cubic barium fluoride by PET-MAD-S 1.6+D3(BJ) (machine-learned potential) => cell volume 235.1 Å³, number of atoms in the cell 12